Calculated properties

Q: What does GGA-PBEsol give for hexagonal PtSn?
A: The crystallographic density D_x is 13.00 g cm⁻³, the average nearest-neighbor distance is 2.730 Å, the a-axis length is 4.128 Å, the c-axis lattice parameter is 5.434 Å and the average nearest-neighbor distance at the 8-coordinate Pt site is 2.737 Å.
As measured, it has a density of 13.18 g/cm³ (niggliite, nickeline group) and a = 4.1, c = 5.43 Å (NiAs type, composition may deviate from nominal).

Task: estimate the r²SCAN result for GdAg2 (I4/mmm).
Answer: crystallographic density D_x 9.49 g cm⁻³, decomposition energy ΔE_d (compound minus competing phases) -38 meV atom⁻¹, cohesive energy (E_coh) 3.50 eV/atom and DOS(E_F) 0.36 per eV per atom

Q: What does r²SCAN give for Mn3Cr2S8 (Imm2, orthorhombic)?
A: The crystallographic density D_x is 3.55 g cm⁻³, the decomposition energy ΔE_d (compound minus competing phases) is 20 meV atom⁻¹, the cohesive energy (E_coh) is 4.04 eV/atom and the DOS(E_F) is 0.02 per eV per atom.

Task: estimate the r²SCAN result for Li4BaCd (Cmcm).
Answer: crystallographic density D_x 2.81 g cm⁻³, decomposition energy ΔE_d (compound minus competing phases) 19 meV atom⁻¹, cohesive energy (E_coh) 1.68 eV/atom and DOS(E_F) 0.64 per eV per atom

Q: What does r²SCAN give for Ir2Pt7B (P-6m2, hexagonal)?
A: The crystallographic density D_x is 20.49 g cm⁻³, the cohesive energy (E_coh) is 6.07 eV/atom and the DOS(E_F) is 1.39 per eV per atom.

Q: What does r2SCAN+rVV10 give for RbNaP2O6 (P1, triclinic)?
A: The crystallographic density D_x is 2.92 g cm⁻³ and the cohesive energy (E_coh) is 5.05 eV/atom.

Task: estimate the r2SCAN+rVV10 result for Sr2Ca (P-3m1).
Answer: crystallographic density D_x 2.32 g cm⁻³, decomposition energy ΔE_d (compound minus competing phases) 15 meV atom⁻¹, cohesive energy (E_coh) 2.02 eV/atom and DOS(E_F) 0.88 per eV per atom

Q: What does r2SCAN+U give for Cs2CoAuF6 (I4/mmm, tetragonal)?
A: The crystallographic density D_x is 5.78 g cm⁻³ and the decomposition energy ΔE_d (compound minus competing phases) is 98 meV atom⁻¹.

Q: What does r2SCAN+rVV10 give for Rb5TeCl3 (Cmcm)?
A: The crystallographic density D_x is 3.15 g cm⁻³ and the cohesive energy (E_coh) is 3.06 eV/atom.

Task: estimate the r2SCAN+U result for O3-lithium chromium oxide.
Answer: crystallographic density D_x 4.33 g cm⁻³ and decomposition energy ΔE_d (compound minus competing phases) -139 meV atom⁻¹

Task: estimate the GGA-PBE result for cadmium sulfide (R3m, rhombohedral).
Answer: crystallographic density D_x 5.29 g cm⁻³ and cohesive energy (E_coh) 2.38 eV/atom
Experiment gives CdS (phase not stated) a cohesive energy of 128 kcal/mol, or 2.78 eV per atom. Experiment gives CdS (wurtzite, zincblende) a density of 4.82 g/cm³ (300 K).

Task: estimate the r²SCAN result for TaRe2B6 (R-3m, rhombohedral).
Answer: crystallographic density D_x 12.27 g cm⁻³, cohesive energy (E_coh) 7.20 eV/atom and DOS(E_F) 0.19 per eV per atom